Simulation summary

Crystal & Symmetry & Functional & Remark & Net magnetic moment [μB/formula unit] \\
\hline
Ti3Ni3AlSi2 & P-62m & r2SCAN & - & 0.00 \\
La6Mg3W4N16 & I-43d & r2SCAN & - & 0.00 \\
Co$_{2}$Fe$_{3}$Sc & P6/mmm & PBE & - & 9.4 \\
Ca2CuCo2O5 & C2 & r2SCAN & another spin order may be lower & 6.06 \\
wolframite-type NiMoO4 & P2/c & PBEsol & not the ground state & 2.00 \\
VZr$_{3}$ & Fm$\bar{3}$m & r2SCAN & another spin order may be lower & 1.02 \\
FeNi & Pmmn & LAK & - & 3.5 \\
AlInSn & P4/nmm & r2SCAN & - & 0.00 \\